Simulation summary

[r2SCAN] trigonal Ga2AlAs3 (gallium aluminum arsenide) [P3m1]: unit cell volume (Z = 1) = 136.9 Å³
[r2SCAN+SOC] monoclinic Cd2Hg2ZnS5 (cadmium mercury zinc sulfide) [Cm]: unit cell volume = 484.2 Å³, number of atoms in the cell = 20
[r2SCAN] tetragonal TaO(AsO4) [P4/n]: unit cell volume (14 atoms) = 173.5 Å³, volume per atom = 12.39 Å³
[PBEsol] α-GeTe [R3m]: unit cell volume (hexagonal axes) = 157.2 Å³, number of formula units Z = 3
[PBEsol] cubic Zr3InN (zirconium indium nitride) [Pm-3m]: unit cell volume (Z = 1) = 89.20 Å³, volume per atom = 17.84 Å³
[PET-MAD-S 1.6 (machine-learned potential)] tetragonal InAlPAs [I41md]: unit cell volume = 318.1 Å³, number of formula units Z = 4
[HSE06] trigonal Pb3Cd3S2Se4 [P-3m1]: unit cell volume (12 atoms) = 301.6 Å³, volume per atom = 25.14 Å³
[r2SCAN+D3(BJ)] cubic Ga3AlN4 (gallium aluminum nitride) [P-43m]: unit cell volume (8 atoms) = 90.26 Å³
[r2SCAN] tetragonal Na3OsH7 (sodium osmium hydride) [P42/mnm]: unit cell volume = 474.3 Å³, number of formula units Z = 4
[LDA] tetragonal intermetallic Pt5Au [P4/mmm]: unit cell volume (Z = 1) = 90.83 Å³
[BEEF-vdW] Pb2GeSn [R-3m]: unit cell volume (hexagonal axes) = 919.5 Å³, number of formula units Z = 6
[revPBE] orthorhombic Mg2SSe [Pmn21]: unit cell volume = 209.5 Å³, number of formula units Z = 2
[r2SCAN] tetragonal YbNiZnSi2 (ytterbium nickel zinc silicide) [I-4m2]: unit cell volume (Z = 2) = 155.7 Å³
[r2SCAN] hexagonal ScAgSi (scandium silver silicide) [P-62m]: unit cell volume (9 atoms) = 159.0 Å³, volume per atom = 17.67 Å³
[r2SCAN+SOC] NiAs-type ZrTe [P63/mmc]: unit cell volume (4 atoms) = 96.49 Å³
[r2SCAN+U] CuNi7Ta16O48 [P-1]: unit cell volume = 816.5 Å³, number of atoms in the cell = 72, volume per atom = 11.34 Å³